SevenNet-l3i5 (machine-learned potential) gives NbScSr₂O₆ [P4/mmm, tetragonal] a conventional cell volume of 137.9 Å³, a number of atoms in the cell of 10 and a volume per atom of 13.79 Å³.

GGA-PBE gives In3Na5O4 [P2] a unit-cell volume of 235.5 Å³ and a number of atoms in the cell of 12.

optB86b-vdW predicts that Y3Th2 [R-3m] has a cell volume V (hexagonal axes, Z = 3) of 471.9 Å³.

rSCAN predicts that RuScSr₂O₆ [Fm3̄m, cubic] (remark: not the ground state) has a unit cell volume of 509.7 Å³, a number of formula units Z of 4 and a volume per atom of 12.74 Å³.

SOGGA11 predicts that SrCF [C2/m, monoclinic] has a cell volume V of 247.6 Å³ and a number of formula units Z of 4.

r²SCAN gives Al₅Ag₃ [Cm, monoclinic] a cell volume V (16 atoms) of 261.3 Å³.

GGA-PBEsol predicts that Ir₇Os [Fm3̄m, cubic] has a cell volume V (Z = 4) of 448.7 Å³.

HSEsol predicts that Na₂HSiTe₃O₁₂F [Cm, monoclinic] has a unit cell volume of 470.8 Å³ and a number of formula units Z of 2.